Simulation summary

With r2SCAN+rVV10 with HSE06 band edges, we obtain for I-42d ZnGeP2(100) on Pnma NaMgF3(010) a valence band offset (ZnGeP<sub>2</sub> relative to NaMgF<sub>3</sub>) of 5.17 eV and a conduction band offset (ZnGeP<sub>2</sub> relative to NaMgF<sub>3</sub>) of -2.57 eV.